Simulation summary

LDA predicts that PdNiSi2 (space group Pmn2_1) has a conventional cell volume of 104.0 Å³, a number of atoms in the cell of 8 and a volume per atom of 13.00 Å³.
HISS predicts that Zr3SnO (space group Pm-3m) has a conventional cell volume of 89.58 Å³ and a number of atoms in the cell of 5.
PET-OMAD-S (machine-learned potential) gives ZnHgAs4 (space group F222) a volume of the conventional unit cell (24 atoms) of 552.2 Å³.
r2SCAN gives FeCoP3S (space group P2_1) a volume of the unit cell of 156.8 Å³ and a number of atoms in the cell of 12.
SevenNet-0 (machine-learned potential) gives Zr4ZnInN2 (space group P-6m2) a volume of the unit cell of 136.6 Å³, a number of formula units Z of 1 and a volume per atom of 17.07 Å³.
HSE06 gives Sc3NbO (space group Pm-3m) a conventional cell volume (Z = 1) of 87.07 Å³.
SevenNet-0 (machine-learned potential) gives Hf2TiVO8 (space group P2/m) a unit-cell volume (12 atoms) of 139.6 Å³.
r2SCAN gives defect chalcopyrite HgGa2Te4 (space group I-4) a volume of the unit cell of 457.8 Å³ and a number of formula units Z of 2.
PET-OMat-S (machine-learned potential) predicts that FeSi4 (space group Fmmm) has a unit cell volume of 285.0 Å³, a number of formula units Z of 4 and a volume per atom of 14.25 Å³.
PBE predicts that zinc-blende GaN (space group F-43m) has a unit cell volume (Z = 4) of 94.39 Å³ and a volume per atom of 11.80 Å³.
revTPSS gives CrCl3 (space group C2/m) a unit cell volume of 457.8 Å³ and a number of atoms in the cell of 16.
r2SCAN predicts that Re3CN (space group P-3m1) has a unit cell volume (Z = 2) of 111.8 Å³.
r2SCAN predicts that filled skutterudite LaRu4P12 has a unit cell volume of 528.4 Å³ and a number of formula units Z of 2.
PBEsol gives Co20Al3B6 (space group Fm-3m) a cell volume of 1101 Å³ and a number of atoms in the cell of 116.
r2SCAN predicts that Cd3Cu3TeS3Se2 (space group Cm) has a unit cell volume (Z = 2) of 559.1 Å³ and a volume per atom of 23.30 Å³.
r2SCAN gives LuNiSi (space group Pnma) a unit cell volume of 190.8 Å³, a number of atoms in the cell of 12 and a volume per atom of 15.90 Å³.